Compound, Symmetry, Method, Unit cell volume (28 atoms) [Å³]
Ba2F5, Ibam, SOGGA, 454.7